K<sub>2</sub>Zn(H<sub>2</sub>P<sub>2</sub>O<sub>7</sub>)<sub>2</sub>·2H<sub>2</sub>O (P-1), barium-for-potassium substitution (Ba<sub>K</sub>), under the most favorable growth conditions for the defect
functional: r2SCAN with HSE06 band edges
formation energy with the Fermi level at midgap: 1.07 eV

La<sub>2</sub>MgRu<sub>2</sub> (C2/c)
functional: DFT (r2SCAN)
unscreened Drude plasma frequency ħω_p: 1.65 eV
minimum unscreened plasma energy over polarizations: 1.39 eV
lowest plasmon frequency: 13.33 eV
solar-weighted absorptance of an optically thick sample: 46 %
visible light transmittance of a 10 nm film: 20 %
width of the energy range where the principal components of Re ε differ in sign: 0.00 eV